DFT results

K4CrO4 (space group P-1)
functional: r²SCAN+U
electron effective mass along a direction 8° from [10−1]: 0.74 m0
electron effective mass at 14° from the b axis: 1.0 m0
electron effective mass along a direction 20° from [101]: 1.9 m0

HfI<sub>6</sub>In<sub>2</sub> (space group R-3, No. 148)
functional: r²SCAN+rVV10
m<sub>e</sub>* in the ab plane: 2.7 m0
electron m* (∥ c): 2.2 m0

BiCl<sub>8</sub>Mn<sub>2</sub>Na (space group P2/m, No. 10)
functional: r²SCAN+U+rVV10
[10−1]-direction electron mass: 0.29 m0
electron effective mass along a direction 3° from [101]: 5.7 m0
electron effective mass along b: 22 m0

Mg<sub>2</sub>GeO<sub>4</sub> (magnesium orthogermanate) (space group Fddd, No. 70)
functional: r2SCAN meta-GGA
electron effective mass along b: 0.34 m0
electron effective mass along [100]: 0.36 m0
electron m* (∥ c): 0.38 m0

KBeInF6 (space group P21/m)
functional: r2SCAN meta-GGA
electron effective mass along b: 0.58 m0
electron effective mass at 5° from the normal to the ab plane: 0.83 m0
electron effective mass along a direction 5° from [100]: 0.92 m0

Ag2CdSiTe3Se (space group Cm)
functional: r²SCAN+rVV10
electron effective mass at 2° from the normal to the bc plane: 0.11 m0
electron effective mass along b: 0.11 m0
electron effective mass in a direction tilted 2 degrees from the c axis: 0.14 m0

BaF<sub>5</sub>Ni (space group Immm, No. 71)
functional: r²SCAN+U
electron effective mass along b: 2.5 m0

C<sub>10</sub>H<sub>15</sub>Br<sub>2</sub>Cl<sub>3</sub>O (space group P2<sub>1</sub>, No. 4)
functional: r²SCAN+rVV10
electron effective mass along [100]: 2.2 m0
electron effective mass along b: 9.1 m0

Cs2CdNp3S8 (space group Cm)
functional: r²SCAN+rVV10
electron effective mass along b: 41 m0

AuS<sub>3</sub>SnTl (space group P2<sub>1</sub>/m, No. 11)
functional: r²SCAN+rVV10
electron effective mass along b: 0.34 m0
electron m* (∥ c): 0.62 m0
effective mass of electrons normal to the (100) plane: 2.3 m0

Na10O3Cl4 (space group I4/mmm)
functional: r2SCAN meta-GGA
m<sub>e</sub>* in the ab plane: 0.40 m0
electron m* (∥ c): 0.42 m0

CaRuO3 (space group R-3)
functional: r2SCAN meta-GGA
m<sub>e</sub>* in the ab plane: 12 m0
electron m* (∥ c): 41 m0

C13H10BF2N3 (space group Cc)
functional: r²SCAN+rVV10
electron effective mass along b: 2.0 m0
electron m* (∥ c): 3.5 m0
effective mass of electrons normal to the (100) plane: 46 m0

Bi<sub>2</sub>Cs<sub>2</sub>Pd (space group Cmcm, No. 63)
functional: r²SCAN+rVV10
electron effective mass along [100]: 0.11 m0
electron m* (∥ c): 0.73 m0
electron effective mass along b: 4.3 m0

AgBiCl<sub>6</sub>Rb (space group C2, No. 5)
functional: r²SCAN+rVV10
electron effective mass along a direction 9° from [101]: 15 m0
electron effective mass along b: 17 m0
electron effective mass along a direction 11° from [10−1]: 39 m0

NaAl(AsO4)F (space group C2/c)
functional: r2SCAN meta-GGA
electron effective mass along b: 0.43 m0
electron effective mass in a direction tilted 29 degrees from the c axis: 0.51 m0
electron effective mass at 29° from the normal to the bc plane: 0.54 m0